{"compound": "NaBaCaAgBr6", "space_group": "R3", "method": "r2SCAN+D3(BJ)-ATM", "remark": "doubtful: it includes the strain energy of another functional's geometry", "excess enthalpy over a mechanical mixture of R3 NaCa2AgBr6 and R3 NaBa2AgBr6 [meV/atom]": 6.842}